* zircon LuVO4: SCAN+rVV10 unit-cell volume 302.9 Å³, number of atoms in the cell 24